First-principles data

| crystal | space group | theory | bulk modulus [GPa] |
|---|---|---|---|
| CoLa<sub>2</sub>N | Immm | r²SCAN+rVV10 | 55 |